Formula & Space group & Functional & Result \\
\hline
hexagonal zinc telluride & P63mc & r²SCAN & volume of the unit cell 113.4 Å³; number of formula units Z 2 \\
tungsten vanadium oxide WVO4 & Cmmm & RPBE & volume of the unit cell 133.4 Å³; number of atoms in the cell 12; volume per atom 11.12 Å³ \\
Zn3P2S8 & P-4n2 & HSE & volume of the unit cell 569.7 Å³; number of formula units Z 2 \\
La2Ir3CuZn4 & P-4m2 & PET-OMat-S (machine-learned potential) & volume of the unit cell (Z = 1) 188.5 Å³; volume per atom 18.85 Å³ \\
ScTaAu8 intermetallic & P4/m & PET-MAD-S 1.6 (machine-learned potential) & volume of the unit cell 175.6 Å³; number of atoms in the cell 10; volume per atom 17.56 Å³ \\
In2BaO2S2 & P-3m1 & r²SCAN & volume of the unit cell 180.2 Å³; number of formula units Z 1; volume per atom 25.74 Å³ \\
KLaTc2O6 & Pmma & r²SCAN+rVV10 & volume of the unit cell (Z = 2) 246.2 Å³ \\
strontium carbonate & C2/m & r²SCAN & volume of the unit cell (Z = 4) 270.4 Å³ \\